First-principles data

r²SCAN+rVV10 with HSE06 band edges run on InBr3 (R-3), Zn on In's site finished: FWHM at 300 K of the luminescence from electron capture by a centre of charge 0 = 0.58 eV
r²SCAN run on tetragonal SnInRh (I4/mmm) finished: shear modulus μ = 45.4 GPa, Young's modulus (Y) = 118 GPa, negative ratio of transverse to axial strain = 0.30, density = 8.82 g/cm^3, hydrostatic bulk modulus = 99.1 GPa, universal anisotropic index = 0.08
r²SCAN run on ZnSe, migration of the boron interstitial, +3 charge state (remark: this method missed its lab check) finished: 3D migration barrier = 1.06 eV
r²SCAN run on Mn2Pu3N6 (I4/mmm) finished: number of electrons in occupied 2p states per N atom = 3.9, occupied N 2p band center relative to the Fermi level = -3.83 eV
HSE06 run on rhombohedral CrMn2GeS6 (R3) finished: calculated E_g = 0.00 eV
Boltzmann equation in r²SCAN run on monoclinic Ga2CaO4 finished: ratio of coherence conductivity κ_c to total lattice thermal conductivity κ_L at 300 K (BTE with the r2SCAN functional) = 31.79 %, r2SCAN BTE mode-averaged phonon linewidth normalized by frequency at 300 K = 2.64 %
r²SCAN run on tetragonal PtNi2V (I4/mmm) finished: mean atomic volume = 12.2 Å³/atom
r²SCAN run on Mn4CoGaN2 (P-6m2) finished: mean atomic volume = 11.4 Å³/atom